Simulation summary

formula, space group, theory, Tc (μ* = 0.10) [K], Tc (μ* = 0.16) [K]
hexagonal ThTc2, No. 194, DFT-r2SCAN, 3.5, 1.8
tetragonal Pd2CuZn3, No. 123, DFT-r2SCAN, 0.00, 0.00
cubic Pt3In7, No. 229, DFT-r2SCAN, 0.00, 0.00
monoclinic Ir4Si5, No. 11, DFT-r2SCAN, 0.11, 0.00